First-principles data

Calculations on tetragonal Ti3P (I-4) with r²SCAN yield a C16 of 3.2 GPa.
Calculations on La2CuAu2 (C2/m) with r²SCAN (remark: metallic, and in good metals electrons carry most of the heat) yield a Pugh ratio (K/G) of 4.79, a P-wave velocity V_P of 2.87 km/s, a shear-wave speed c_s of 1.16 km/s, a Debye sound velocity v_D of 1.31 km/s, a T_D of 134 K and a minimum phonon thermal conductivity of 0.34 W m-1 K-1.